Calculated properties

| Compound | Space group | Method | Highest LO frequency of the IR-active modes [1/cm] |
|---|---|---|---|
| orthorhombic GeS2 | Fdd2 | r²SCAN and r²SCAN+rVV10 | 442 |